Simulation summary

Se-Te-P-As glass (16 at.% Te, 10 at.% P and 8 at.% As, balance Se) by r2SCAN (remark: a learned potential made the glass) → static dielectric constant 14.959
Si₀.₈₃₃C₀.₀₇₇N₀.₀₉:H glass (22 at.% H, ρ = 2.010 g/cm³) by r2SCAN (remark: a learned potential made the glass) → static dielectric constant 12.821